compound	space group	system	theory	result	measured
CsCl-type IrAl	-	-	DFT-PBE	orientation-averaged linear thermal expansion coefficient αL(300 K) 8.436 ×10⁻⁶ K⁻¹; Grüneisen parameter at 300 K 2.124; heat capacity Cp at 300 K 46.00 J/(mol K); absolute entropy at 298.15 K 56.80 J/(mol K)	-
MgNi₃B₂	P6₂22	-	a learned potential, quasi-harmonic to first order, at constant pressure, on a structure that the potential relaxed and DFT didn't	Cp at 300 K (MLIP) 121.8 J/(mol K)	-
diamond-cubic Ge	Fd-3m	-	DFT (LDA)	orientation-averaged linear thermal expansion coefficient αL(300 K) 5.608 ×10⁻⁶ K⁻¹; Grüneisen parameter at 300 K 0.703; heat capacity Cp at 300 K 23.14 J/(mol K); absolute entropy at 298.15 K 31.99 J/(mol K)	linear thermal expansion coefficient = 5.8 10⁻⁶/K (300 K), Grüneisen parameter = 0.77 (diamond), heat capacity = 23.4 J/(mol K) (293 K, listed as c_v), standard entropy = 7.432 cal/(mol K) (diamond cubic, 298.15 K)
SrMg₂As₂	P-3m1	-	DFT-PBEsol	minimum optical phonon frequency ω_min at the Γ point (imaginary modes negative) 106.4 1/cm; orientation-averaged linear thermal expansion coefficient αL(300 K) 13.18 ×10⁻⁶ K⁻¹; CTE perpendicular to c at 300 K 11.59 ×10⁻⁶ K⁻¹; c-axis coefficient of thermal expansion (CTE) at 300 K 16.37 ×10⁻⁶ K⁻¹; Grüneisen parameter at 300 K 1.274; heat capacity Cp at 300 K 118.65 J/(mol K)	-
bcc Na	-	pressurized to 2 GPa	DFT-PBEsol	orientation-averaged linear thermal expansion coefficient αL(300 K) 29.16 ×10⁻⁶ K⁻¹; Grüneisen parameter at 300 K 0.949; heat capacity Cp at 300 K 25.25 J/(mol K); absolute entropy at 298.15 K 44.19 J/(mol K)	Na (Im-3m) at ambient pressure: standard entropy = 12.2 cal/(mol K) (298 K, heat capacity integration); Na (bcc, Im-3m) at ambient pressure: linear thermal expansion coefficient = 70.2 10⁻⁶/K (293 K), Grüneisen parameter = 1.25, heat capacity = 28.28 J/(mol K) (293 K)
half-Heusler ZrRhSb	-	-	r²SCAN+rVV10, harmonic	phonon entropy at 298 K calculated with r2SCAN 96.6 J/(mol K); lowest r2SCAN phonon frequency at zone-boundary points q = G/2 (negative if imaginary) 105 1/cm; r2SCAN wavenumber of the highest optical mode at Γ excluding the non-analytical term 211 1/cm; average phonon frequency ⟨ω⟩ calculated with r2SCAN 168 1/cm; zero-point vibrational energy (ZPVE) from the r2SCAN meta-GGA 31.2 meV atom⁻¹; high-to-low edge ratio of the lowest-lying vibrational band gap at the r2SCAN level (1 if no gap opens) 1	-
TiCl2F	P42/mmc	-	a learned potential, harmonic, on a structure that the potential relaxed and DFT didn't	ω_upper/ω_lower of the lowest phonon gap (MLIP, 1 if none) 1.23; zero-point vibrational energy (ZPVE) from a machine-learning interatomic potential 43.3 meV atom⁻¹; vibrational entropy at 298 K from a machine-learning potential 116.4 J/(mol K)	-
Nd(OH)₃·2H₂O	Pnma	-	a learned potential, harmonic, on a structure that the potential relaxed and DFT didn't	ω_upper/ω_lower of the lowest phonon gap (MLIP, 1 if none) 1.2; zero-point vibrational energy (ZPVE) from a machine-learning interatomic potential 195.3 meV atom⁻¹; vibrational entropy at 298 K from a machine-learning potential 177 J/(mol K)	-
KF	Fm-3m	-	DFT-PBEsol	orientation-averaged linear thermal expansion coefficient αL(300 K) 32.57 ×10⁻⁶ K⁻¹; Grüneisen parameter at 300 K 1.580; heat capacity Cp at 300 K 49.40 J/(mol K); absolute entropy at 298.15 K 66.34 J/(mol K)	linear thermal expansion coefficient = 31.2 10⁻⁶/K (rocksalt, 293 K), Grüneisen parameter = 1.45 (298 K, thermal expansion), heat capacity = 49.6 J/(mol K) (323 K), standard entropy = 66.5 J/(mol K) (NaCl type, 298 K)
Ni₈FeS₈	Fm-3m	double counting: fixed, kelvin: 600	PBEsol+DMFT at 600 K with a fixed double counting	magnetic-ion PDOS normalized to the total DOS at the poorer DMFT gap edge (0 when the gap is absent or determined by a wide band) 0.0 %; electronic heat capacity coefficient by DMFT 61 mJ/(mol K²)	-
Al₂PAs	I-42d	-	DFT-PBEsol	minimum optical phonon frequency ω_min at the Γ point (imaginary modes negative) 105.4 1/cm; direction-averaged optical dielectric constant 8.927; orientation-averaged linear thermal expansion coefficient αL(300 K) 2.966 ×10⁻⁶ K⁻¹; Grüneisen parameter at 300 K 0.431; heat capacity Cp at 300 K 85.60 J/(mol K); absolute entropy at 298.15 K 98.52 J/(mol K)	-
La3Po4	I-43d	-	PBEsol, quasi-harmonic to first order, at constant pressure, with the electrons' part, if any	molar heat capacity Cp at 300 K using the PBEsol functional 181.3 J/(mol K)	-
K3BaBiTe	P-6m2	-	a learned potential, quasi-harmonic to first order, at constant pressure, on a structure that the potential relaxed and DFT didn't	Cp at 300 K (MLIP) 157.2 J/(mol K)	-
SrRh2	Fd-3m	-	PET-OMAD-S (machine-learned potential)	minimum optical phonon frequency ω_min at the Γ point (imaginary modes negative) 70.97 1/cm; orientation-averaged linear thermal expansion coefficient αL(300 K) 12.05 ×10⁻⁶ K⁻¹; Grüneisen parameter at 300 K 2.079; heat capacity Cp at 300 K 74.22 J/(mol K); absolute entropy at 298.15 K 121.68 J/(mol K)	-
RuNi	R-3m	-	DFT-PBEsol	absolute entropy at 298.15 K 61.44 J/(mol K)	-
Na₅LiAl₂F₁₂	R3	-	a learned potential, harmonic, at constant volume, on a structure that the potential relaxed and DFT didn't	MLIP harmonic CV(298 K) 410 J/(mol K)	-
cubic SrCl₂	-	-	DFT-PBEsol	minimum optical phonon frequency ω_min at the Γ point (imaginary modes negative) 141.3 1/cm; orientation-averaged linear thermal expansion coefficient αL(300 K) 22.87 ×10⁻⁶ K⁻¹; Grüneisen parameter at 300 K 1.819; heat capacity Cp at 300 K 74.70 J/(mol K); absolute entropy at 298.15 K 114.09 J/(mol K)	linear thermal expansion coefficient = 21 10⁻⁶/K (298 K), heat capacity = 18.07 cal/(mol K) (α, 298 K), standard entropy = 114.9 J/(mol K) (298 K)
ScAg₂	I4/mmm	-	PET-OMAD-S (machine-learned potential)	absolute entropy at 298.15 K 113.19 J/(mol K)	-
ZnHgSe2	P-4m2	-	PET-OMAD-S (machine-learned potential)	orientation-averaged linear thermal expansion coefficient αL(300 K) 5.495 ×10⁻⁶ K⁻¹; Grüneisen parameter at 300 K 0.588; heat capacity Cp at 300 K 96.28 J/(mol K); absolute entropy at 298.15 K 172.40 J/(mol K)	-
CaAgSn	Pnma	-	PBEsol, quasi-harmonic to first order, at constant pressure, with the electrons' part, if any	molar heat capacity Cp at 300 K using the PBEsol functional 75.3 J/(mol K)	-
Be	P6₃/mmc	pressurized to 1.5 GPa	DFT-PBEsol	minimum optical phonon frequency ω_min at the Γ point (imaginary modes negative) 472.5 1/cm; orientation-averaged linear thermal expansion coefficient αL(300 K) 9.535 ×10⁻⁶ K⁻¹; CTE perpendicular to c at 300 K 10.50 ×10⁻⁶ K⁻¹; c-axis coefficient of thermal expansion (CTE) at 300 K 7.598 ×10⁻⁶ K⁻¹; Grüneisen parameter at 300 K 1.125; heat capacity Cp at 300 K 15.48 J/(mol K)	Be (A3, P63/mmc) at ambient pressure: linear thermal expansion coefficient = 11 10⁻⁶/K (single crystal, along c); Be (P63/mmc) at ambient pressure: linear thermal expansion coefficient = 12.3 10⁻⁶/K (293 to 373 K, 98.9% pure), Grüneisen parameter = 1.16, heat capacity = 15.77 J/(mol K) (293 K); Be (hcp, P63/mmc) at ambient pressure: linear thermal expansion coefficient = 12.3 10⁻⁶/K (in the basal plane, 293 K)
Ga₂NP	R3m	-	DFT-PBEsol	absolute entropy at 298.15 K 91.00 J/(mol K)	-
Y₂S	P4/nmm	-	PBEsol, harmonic	ratio of upper to lower edge frequency of the lowest phonon band gap (PBEsol, 1 if no gap) 1.78; phonon zero-point energy (ZPE) with the PBEsol functional 32.3 meV atom⁻¹; PBEsol vibrational entropy S_vib at 298 K 102.0 J/(mol K); harmonic lattice specific heat at 298 K computed with the PBEsol functional 69.6 J/(mol K)	-
ScPt	R-3m	-	DFT-PBEsol	orientation-averaged linear thermal expansion coefficient αL(300 K) 13.45 ×10⁻⁶ K⁻¹; Grüneisen parameter at 300 K 2.637; heat capacity Cp at 300 K 50.08 J/(mol K); absolute entropy at 298.15 K 86.22 J/(mol K)	-